Simulation summary

gallium(III) nitride (GaN), cadmium substituting for gallium complexed with aluminum substituting for gallium (Cd$_{Ga}$–Al$_{Ga}$) by r²SCAN => transition level above valence band (0/-1) 0.22 eV